Simulation summary

Crystal; Space group; System; Functional; Energy relative to the unstrained cell [meV/atom]; Mean in-plane stress, positive in tension [GPa]
SmYCo; Immm; -1% biaxial strain in the (100) plane; MACE-MPA-0 (machine-learned potential); 1.162; -0.752
SrCaYAgSe4; P2/m; biaxial ε∥ = +1.6%, (001) plane; GGA-PBEsol; 3.486; 1.359